## orthorhombic Li₂SiS₃ [Cmc2₁, #36]
DFT (r2SCAN) results
58.4 nm reflectivity calculated with time-dependent DFT: 7 %
30.4 nm reflectivity calculated with time-dependent DFT: 0.16 %
1/α at 58.4 nm (TDDFT): 23.8 nm
1/α at 30.4 nm (TDDFT): 410.5 nm

## hexagonal MoRu₃B₄ [P6̄m2, #187]
DFT (r2SCAN) results
58.4 nm reflectivity calculated with time-dependent DFT: 32.0 %
30.4 nm reflectivity calculated with time-dependent DFT: 1.29 %
1/α at 58.4 nm (TDDFT): 5.1 nm
1/α at 30.4 nm (TDDFT): 15.5 nm